At the DFT-r2SCAN level, the (111) surface of Heusler Fe2TiSn (Fm-3m) shows a work function φ of 4.47 eV.

At the WC level, NiAs-type titanium(II) selenide(11-20) (No. 194) (10.1 Å film) shows a work function φ of 3.82 eV.

At the DFT-r2SCAN level, Ti$_{3}$BO(100) (No. 62) shows a work function φ of 3.44 eV.

At the DFT-PBEsol level, the (111) surface of Ti2RuRh (Fm-3m) shows a work function φ of 3.92 eV.

According to DFT-r2SCAN, Ni$_{2}$SrGe(0001) (No. 194) (Ni-terminated, with Ge beneath) has a work function φ of 4.96 eV.

According to DFT-r2SCAN, NiYSi$_{2}$(131) (No. 63) (no spin) has a work function φ of 4.04 eV.

At the DFT-r2SCAN level, AlMo$_{2}$B$_{2}$(201) (No. 127) shows a work function φ of 4.53 eV.

At the DFT-PBEsol level, the (001) surface of IrSiTe (P21/c) (14.5 Å film) shows a work function φ of 4.62 eV.

At the DFT-r2SCAN level, a (100)-oriented surface of Co$_{3}$B (tricobalt boride) (No. 62) (Co-terminated, with B beneath) shows a work function φ of 4.41 eV.

According to optB88-vdW, a (10-10) film of MgSc2B6 (about 14 Å thick ({11-20} on the underlying hexagonal axes)) has a work function φ of 4.02 eV.

According to DFT-r2SCAN, InMgY(11-21) (No. 189) (MgIn-terminated, with Y beneath) has a work function φ of 3.77 eV.

At the DFT-r2SCAN level, GaNiLa(100) (No. 14) (no spin) shows a work function φ of 2.92 eV.

According to DFT-PBEsol, Zn$_{3}$Mg$_{4}$(0001) (No. 176) (6.9 Å film) has a work function φ of 3.89 eV.

According to r²SCAN+SOC, TiZrHf$_{2}$N$_{2}$(010) (No. 38) (7.5 Å film) has a work function φ of 3.61 eV.

At the BEEF-vdW level, RhTi$_{2}$N(11-20) (No. 166) (8.7 Å film) shows a work function φ of 3.77 eV.

At the DFT-r2SCAN level, Pd$_{4}$Fe(001) (No. 87) shows a work function φ of 4.72 eV.